First-principles data

With r²SCAN+rVV10, we obtain for C14H12BClN2O2 (#12) an O quadrupolar coupling constant CQ (absolute value) of 5.85 MHz, a frequency of the uppermost O NQR line of 1.75 MHz, a N-site Vzz of -8.24 ×10²¹ V/m², an EFG asymmetry (N) of 0.18, a N quadrupolar coupling constant CQ (absolute value) of 4.07 MHz and a frequency of the uppermost N NQR line of 3.24 MHz.
Calculations on Zr5Bi3N (#193) with DFT (r2SCAN) yield a N quadrupolar coupling constant CQ (absolute value) of 0.194 MHz and a frequency of the uppermost N NQR line of 0.145 MHz.
Calculations on ZrTi2AuC (P4/mmm) with DFT (r2SCAN) yield a Ti quadrupolar coupling constant CQ (absolute value) of 76.2 MHz, a frequency of the uppermost Ti NQR line of 16.3 MHz and an EFG asymmetry (C) of 0.00.
Calculations on quadruple perovskite CaCu3Fe4O12 (#204) with r²SCAN+U yield an O quadrupolar coupling constant CQ (absolute value) of 6.55 MHz and a frequency of the uppermost O NQR line of 1.93 MHz.